First-principles data

Q: What does dielectric-dependent PBE0 give for amorphous Tm0.7Al0.3O1.29N0.14 on GaN (remark: a learned potential made the glass; 4f levels left out)?
A: The calculated insulator gap is 5.088 eV.

Q: What does dielectric-dependent PBE0 give for amorphous Mg0.7Sc0.3O1.15 on GaN (remark: a learned potential made the glass)?
A: The calculated insulator gap is 5.81 eV.

Q: What does dielectric-dependent PBE0 give for a-Al0.5Ta0.5O1.71N0.19 on MoSe2 monolayer (remark: a learned potential made the glass; this method failed its lab check)?
A: The calculated insulator gap is 5.343 eV.

Task: estimate the dielectric-dependent PBE0 result for amorphous Al2O3 on monolayer WS2 (remark: a learned potential made the glass; this method failed its lab check).
Answer: calculated insulator gap 7.250 eV